Simulation summary

Sc2TaFe (P4mm) by r2SCAN + spin-orbit coupling → orbital contribution to the Fe magnetic moment with spins oriented along the c axis 0.020 μ_B, orbital magnetic moment of iron with spins along the a axis 0.036 μ_B
Fe6Ge2C (P4/mmm) by r2SCAN + spin-orbit coupling → orbital magnetic moment of carbon with spins along the a axis -0.002 μ_B